Calculated properties

Pd3Zn (I4/mmm) by r2SCAN -> cell volume V (8 atoms) 116.3 Å³
YCu5In7 (Imm2) by r2SCAN -> cell volume V (Z = 2) 483.6 Å³, volume per atom 18.60 Å³
Pb7BeSn24Te32 (R3m) by HSEsol -> cell volume V (hexagonal axes, 192 atoms) 6075 Å³
monoclinic CuF2 by HSE06 -> cell volume V (Z = 2) 70.98 Å³
La2Ru2Sn (C2/c) by r2SCAN -> cell volume V (Z = 4) 475.2 Å³
LaVO4 (I4_1/a) by PET-OMat-S (machine-learned potential) -> cell volume V 331.0 Å³, number of atoms in the cell 24
ZnSnSbP (I2_12_12_1) by r2SCAN+rVV10 -> cell volume V 423.4 Å³, number of atoms in the cell 16, volume per atom 26.46 Å³
Cs2InIO6 (R-3m) by r2SCAN+rVV10 -> cell volume V (hexagonal axes) 958.2 Å³, number of formula units Z 6
MgCdTe2 (P-4m2) by PET-MAD-S 1.6 (machine-learned potential) -> cell volume V 137.6 Å³, number of formula units Z 1
RuNiSi2 (P2_1) by MACE-MPA-0 (machine-learned potential) -> cell volume V (8 atoms) 97.38 Å³
cubic PbTiO3 by r2SCAN -> cell volume V (Z = 1) 61.15 Å³, volume per atom 12.23 Å³
Lu3Mg2GaTi2O12 (I4_1/acd) by r2SCAN -> cell volume V 1858 Å³, number of formula units Z 8
CePO4 (P2_1/c) by r2SCAN+rVV10 -> cell volume V (24 atoms) 298.6 Å³
Ga2SeS2 (I4_1md) by r2SCAN+rVV10 -> cell volume V (Z = 4) 486.4 Å³, volume per atom 24.32 Å³
Sr2TiHfO6 (P4/mmm) by PBE -> cell volume V 133.0 Å³, number of formula units Z 1, volume per atom 13.30 Å³
LuScNb2Si2 (P2_1/m) by r2SCAN -> cell volume V (Z = 2) 228.9 Å³, volume per atom 19.08 Å³
YScV2O8 (I-4) by PBEsol -> cell volume V (Z = 2) 263.4 Å³
CuVF4 (P2_12_12) by r2SCAN+U -> cell volume V 143.0 Å³, number of formula units Z 2
Zn2Ga2N2SO (Pm) by HSEsol -> cell volume V 104.9 Å³, number of atoms in the cell 8
Cs2In2Sb2I (Immm) by r2SCAN+rVV10 -> cell volume V (14 atoms) 569.1 Å³
CeNiC2 (Amm2) by PBEsol, at 300 K with vibrations, on the crystal relaxed again in that -> cell volume V (8 atoms) 101.1 Å³
ZnSnBi2 (I-42d) by r2SCAN+SOC -> cell volume V 561.2 Å³, number of atoms in the cell 16, volume per atom 35.08 Å³
Y3GeS2 (P-3m1) by HSE06 -> cell volume V (Z = 1) 136.0 Å³
AgMnSnO4 (Pmc2_1) by PBE+U -> cell volume V 185.1 Å³, number of atoms in the cell 14, volume per atom 13.22 Å³